According to HSE, Ge on B's site in CaSi(BO3)2 [R-3] has a transition level above valence band (+1/-1) of 5.07 eV and a transition level below conduction band (+1/-1) of 2.78 eV.

According to r2SCAN+rVV10 with HSE06 band edges, F replacing O in tetragonal BiOCl [P4/nmm] has a transition level above valence band (+1/0) of 3.58 eV and a transition level below conduction band (+1/0) of 0.00 eV.

According to PBE0, In on Hf's site next to Sc on Hf's site in monoclinic HfO2 [P21/c] (remark: the host may rearrange around In_Hf–Sc_Hf(+1)) has a transition level above valence band (+1/0) of 0.75 eV.

According to r²SCAN, Be on B's site next to a vacancy of B in cubic BAs [F-43m] has a transition level above valence band (0/-1) of 0.26 eV, a transition level above valence band (-1/-2) of 0.84 eV and a transition level above valence band (-2/-3) of 1.24 eV.

At the r2SCAN with HSE06 band edges level, Be replacing B in chalcopyrite CuBSe₂ shows a transition level above valence band (0/-1) of 0.07 eV and a transition level below conduction band (0/-1) of 2.33 eV.

According to r2SCAN with HSE06 band edges, Nb replacing Ti in TiZrCa₂Si₂O₁₀ [P1̄] (remark: further charges may be stable) has a transition level above valence band (+1/0) of 3.94 eV.

According to HSE, a P-site vacancy in ZnYPO [R3̄m] has a transition level above valence band (-2/-3) of 1.48 eV and a transition level below conduction band (-2/-3) of 0.57 eV.

According to r2SCAN with HSE06 band edges, N on the Si site in beta-Si₃N₄ has a transition level above valence band (+1/0) of 1.10 eV, a transition level below conduction band (+1/0) of 4.67 eV, a transition level above valence band (0/-1) of 2.51 eV, a transition level below conduction band (0/-1) of 3.26 eV, a transition level above valence band (-1/-2) of 2.83 eV and a transition level below conduction band (-1/-2) of 2.94 eV.

According to r2SCAN with HSE06 band edges, Mg replacing Sc in HfScCuSe₄ [Imma] has a transition level above valence band (0/-1) of 0.01 eV and a transition level below conduction band (0/-1) of 0.58 eV.

At the HSE level, a native Ra interstitial in In₂Ra₂O₅ [Ima2] (remark: further charges may be stable) shows a transition level above valence band (+2/+1) of 1.83 eV, a transition level below conduction band (+2/+1) of 0.06 eV, a transition level above valence band (+1/0) of 1.87 eV and a transition level below conduction band (+1/0) of 0.01 eV.

At the HSE level, Ge replacing Al in sapphire (Al₂O₃) (remark: further charges may be stable) shows a transition level above valence band (+1/-1) of 5.56 eV, a transition level below conduction band (+1/-1) of 2.53 eV, a transition level above valence band (-1/-3) of 7.81 eV and a transition level below conduction band (-1/-3) of 0.28 eV.

At the r2SCAN+rVV10 with HSE06 band edges level, a native Ga interstitial in Ga₂InSb₃ [Cc] (remark: further charges may be stable) shows a transition level above valence band (+1/0) of 0.64 eV and a transition level below conduction band (+1/0) of 0.00 eV.

At the r²SCAN level, the complex formed by Zr replacing Al and an Al-site vacancy in 2H-AlN shows a transition level above valence band (+2/+1) of -0.45 eV, a transition level above valence band (+1/0) of 0.52 eV, a transition level above valence band (0/-1) of 1.45 eV and a transition level above valence band (-1/-2) of 1.93 eV.

At the HSE level, the complex formed by C replacing S and W replacing Mo in 2H-MoS₂ shows a transition level above valence band (0/-1) of 0.64 eV and a transition level below conduction band (0/-1) of 0.80 eV.

According to HSE, Cu on Be's site in BeCN2 [I-42d] has a transition level above valence band (+1/0) of 0.12 eV, a transition level below conduction band (+1/0) of 5.69 eV, a transition level above valence band (0/-1) of 2.23 eV and a transition level below conduction band (0/-1) of 3.57 eV.

At the DD-RSH-CAM level, a F-site vacancy in SbSeF [P3m1] (remark: The perfect crystal gains by a distortion that a defect or a carrier set off in another calculation, so it is probably unstable at 0 K, and these numbers are for the undistorted form) shows a transition level above valence band (+1/0) of 1.32 eV and a transition level below conduction band (+1/0) of 0.00 eV.

At the r²SCAN level, Au on Si's site next to interstitial H in diamond cubic Si [Fd-3m] shows a transition level above valence band (+1/0) of 0.07 eV, a transition level above valence band (0/-1) of 0.45 eV and a transition level above valence band (-1/-2) of 0.81 eV.

At the HSE level, I replacing Se in Nb₂Se₉ [P1̄] (Wyckoff site 2i, x = 0.23, y = 0.43, z = 0.09) (remark: further charges may be stable) shows a transition level above valence band (0/-1) of 0.17 eV and a transition level below conduction band (0/-1) of 1.31 eV.

According to HSE, Cl replacing O in C₂H₈NNaO₆P₂ [P1̄] (Wyckoff site 2i, x = 0.24, y = 0.47, z = 0.63) has a transition level above valence band (+1/-1) of 4.51 eV and a transition level below conduction band (+1/-1) of 2.72 eV.

At the DD-RSH-CAM level, a native O interstitial in Sr₂NO₆H₃ [P6̄2m] shows a transition level above valence band (0/-2) of 5.32 eV and a transition level below conduction band (0/-2) of 2.21 eV.

According to r2SCAN with HSE06 band edges, Fe replacing Zn in Zn₂GeSiP₄ [I4̄] (2c position, (x, y, z) = (0, 0.5, 0.25)) has a transition level above valence band (+1/0) of 0.27 eV, a transition level below conduction band (+1/0) of 1.62 eV, a transition level above valence band (0/-1) of 1.19 eV and a transition level below conduction band (0/-1) of 0.70 eV.

According to r²SCAN, the complex formed by a F interstitial and a F interstitial in alpha-quartz SiO₂ [P3₂21] (remark: the host may rearrange around F_i–F_i(0)) has a transition level above valence band (0/-2) of 2.42 eV.

According to r²SCAN, an oxygen–zirconium divacancy in ordered Hf₀.₅Zr₀.₅O₂ [Pc] (ordered alloy phase) (remark: the host may rearrange around v_O–v_Zr(+1); the host may rearrange around v_O–v_Zr(0)) has a transition level above valence band (+1/0) of 0.57 eV.

At the HSE level, Mn replacing Y in Al₃YN₄ [Cm] shows a transition level above valence band (+2/+1) of 0.58 eV, a transition level below conduction band (+2/+1) of 3.16 eV, a transition level above valence band (+1/0) of 1.25 eV, a transition level below conduction band (+1/0) of 2.49 eV, a transition level above valence band (0/-1) of 2.06 eV and a transition level below conduction band (0/-1) of 1.68 eV.